When Zr2Sb2S7 (space group Imm2) is calculated with r2SCAN+rVV10, the Zr 4d electron count per atom (filled states) is 2.7, the Sb 5s electron count per atom (filled states) is 1.8, the antimony 5s band centre (filled states only, valence band top at zero) is -8.23 eV, the Sb 5p electron count per atom (filled states) is 2.4, the S 3p electron count per atom (filled states) is 4.6 and the sulfur 3p band centre (filled states only, valence band top at zero) is -2.44 eV.

We ran r2SCAN+U on ZnCr2PaO8 (space group F222) and found that its Pa 5f electron count per atom (filled states) is 1.4, its protactinium 5f band centre (filled states only, valence band top at zero) is -3.62 eV, its O 2p electron count per atom (filled states) is 4.7 and its oxygen 2p band centre (filled states only, valence band top at zero) is -3.96 eV.

When Mn2Pd9Ga (space group P4/mmm) is calculated with DFT-r2SCAN, the Ga 4p electron count per atom (filled states) is 2.0 and the mean energy of the filled gallium 4p states measured from the Fermi level is -3.90 eV.

We ran r2SCAN+rVV10 on La8P3Te4S (space group R-3m) and found that its La 5d electron count per atom (filled states) is 2.1, its La 4f electron count per atom (filled states) is 0.2, its mean energy of the filled lanthanum 4f states measured from the Fermi level is -2.30 eV, its P 3p electron count per atom (filled states) is 3.7, its mean energy of the filled phosphorus 3p states measured from the Fermi level is -2.69 eV and its Te 5s electron count per atom (filled states) is 1.6.